hexagonal Sc₃Pd₅In (P6₃/mcm) by r2SCAN => magnitude of e²qQ/h at the In site 21.6 MHz, highest In NQR frequency 3.61 MHz
fct CoPt, -1.2% strain applied along the [110] axis by MEAM (force field) => softest optical mode frequency at q = 0 (negative if unstable) 171.7 cm^-1
hexagonal VS₂ (P6₃mc) by r2SCAN+rVV10 => bulk/shear modulus ratio 1.62, compressional wave velocity 4.94 km/s, S-wave velocity VS 2.87 km/s, Debye sound velocity vD 3.19 km/s, Debye temperature (ΘD) 365 K, κph,min 0.88 W/mK
BAl3Sb4 (R3m) by r2SCAN (remark: without LO-TO splitting) => top zone-centre optical mode 542 cm^-1
rhombohedral Fe₄NiGe₂ (R-3m) by r2SCAN => average volume per atom 12.2 A^3/atom
monoclinic CuGaOS (P2₁/c), Si_Ga defect by HSE06 => (1+/0) thermodynamic transition level above the valence band edge 1.31 eV, (1+/0) thermodynamic transition level below the conduction band edge 0.03 eV
triclinic LaVSe₄ (P-1) by r2SCAN+rVV10 => lanthanum electric field gradient (Vzz) 6.48 ×10²¹ V/m², EFG asymmetry (La) 0.18, magnitude of e²qQ/h at the La site 32.3 MHz, highest La NQR frequency 6.89 MHz, vanadium electric field gradient (Vzz) -2.48 ×10²¹ V/m², EFG asymmetry (V) 0.45
orthorhombic FrK₃F₄ (Cmmm) by r2SCAN (remark: without LO-TO splitting) => top zone-centre optical mode 279 cm^-1
orthorhombic PdSn₄ (Ccce) by r2SCAN => 4d-projected local density of states at the Fermi level per eV per palladium atom 0.15, 5s-projected local density of states at the Fermi level per eV per tin atom 0.068, 5p-projected local density of states at the Fermi level per eV per tin atom 0.27
SrPtIn (P21/m) by r2SCAN => number of 5d electrons per platinum atom in filled states 9.3, occupied Pt 5d band center relative to the Fermi level -2.99 eV, number of 5s electrons per indium atom in filled states 1.4, occupied In 5s band center relative to the Fermi level -5.59 eV, number of 5p electrons per indium atom in filled states 2.3, occupied In 5p band center relative to the Fermi level -2.67 eV
monoclinic La₂Pb₂SO₃Cl₂ (Pm) by r2SCAN => average electron effective mass 0.75 m_0
monoclinic C₆H₄Br₂ (P2₁/c) by r2SCAN+rVV10 => second-order elastic constant C11 15.5 GPa, second-order elastic constant C12 6.7 GPa, second-order elastic constant C13 6.2 GPa, second-order elastic constant C22 17.3 GPa, second-order elastic constant C23 9.7 GPa, second-order elastic constant C33 24.9 GPa
hexagonal BiSeBr (P6₃mc) by vdW-DF3-opt2 => E_form -0.68 eV per atom
cubic Fe₄GaSb₁₂ (Im-3) by r2SCAN => G 50.3 GPa, Young's modulus of elasticity 123 GPa, negative ratio of transverse to axial strain 0.22, ρ 7.44 g/cm³, bulk modulus B 74.0 GPa, universal elastic anisotropy index 0.32
rhombohedral LiTl₂CrF₆ (R-3m) by HSE06 => theoretical energy band gap 5.13 eV
tetragonal Sc₃Rh₂In (P4/mmm) by r2SCAN => mean Sc Bader volume 11.2 Å^3, mean Rh Bader volume 24.2 Å^3, mean In Bader volume 29.8 Å^3
BaAlSn3 (P2/m) by r2SCAN => E_form -0.41 eV per atom
rhombohedral SrCu₆HgIn₆O₁₄ (R-3) by PBEsol => average volume per atom 14.3 A^3/atom
Pd2Te3 (R-3m) by r2SCAN+rVV10 => G 28.2 GPa, Young's modulus of elasticity 74.1 GPa, negative ratio of transverse to axial strain 0.31, ρ 8.39 g/cm³, bulk modulus B 62.8 GPa, universal elastic anisotropy index 1.4
orthorhombic Na₃Al₂As₃ (Cmcm) by r2SCAN => hole mass parallel to the c-axis 0.52 m_0, mh* (∥ a) 1.6 m_0, hole effective mass along the b axis 2.0 m_0
ferroelectric orthorhombic HfO₂, Sc_Hf-Sr_Hf complex by PBE0 (remark: the host may rearrange around Sc_Hf–Sr_Hf(+1); the host may rearrange around Sr_Hf(+1)) => pair binding energy (isolated defects minus complex) for Sc_Hf⁰ + Sr_Hf¹⁺ -> (Sc_Hf-Sr_Hf)¹⁺ 0.71 eV
tetragonal CsAgCl₃ (I4/mmm) by r2SCAN+rVV10 => absorptive part of the interband relative permittivity at 3 eV 0.18, absorptive part of the interband relative permittivity at 5 eV 0.07
P4/nmm BiOCl(001) on a Pnma CaTiO₃(010) substrate by r2SCAN+rVV10 with HSE06 band edges => VBO (BiOCl relative to CaTiO₃) -1.33 eV, CBO (BiOCl relative to CaTiO₃) -1.89 eV
orthorhombic Ba₂HfOS₃ (Immm) by MACE-MPA-0 (machine-learned potential) => B0 60 GPa